Calculations on 18R-SnSe$_2$ with r²SCAN+D3(BJ) yield a volume of the unit cell (hexagonal axes, 27 atoms) of 708.9 Å³.

With r2SCAN, we obtain for orthorhombic TiVGe$_4$ (space group F222) a unit cell volume of 362.6 Å³ and a number of formula units Z of 4.